Simulation summary

At the r2SCAN, for its lowest face level, tetragonal Ru3 Si3 Y2 in No. 129 shows a surface energy γ of 0.78 J/m^2 and a WF of 2.59 eV.